Simulation summary

[r²SCAN] cubic Ca3CdF8 in Pm-3m: hull distance = 2 meV atom⁻¹, energy of cohesion = 5.00 eV atom⁻¹, density = 4.00 g cm⁻³